DFT results

## rhombohedral SrPdF6 (space group R-3, #148)
r²SCAN results
volume of the unit cell (hexagonal axes, 24 atoms): 303.6 Å³